Rh2VSn (space group I4/mmm)
functional: AM05
total magnetic moment per formula unit: 1.13 μB